Ni6ZnP3 (space group Cmc21)
functional: r2SCAN
ρλ along the worst axis: 51.9 ×10⁻¹⁶ Ω m²

RuNiMg4La2 (space group Amm2, no. 38)
functional: r2SCAN
ρλ along the worst axis: 30.5 ×10⁻¹⁶ Ω m²

Ba2EuUO6 (space group P21/c)
functional: r2SCAN
ρλ along the worst axis: 410 ×10⁻¹⁶ Ω m²
degree of spin polarization of the current: 100 %

Pt2SnSe3 (space group P-3m1)
functional: r2SCAN
ρλ along the worst axis: 24.0 ×10⁻¹⁶ Ω m²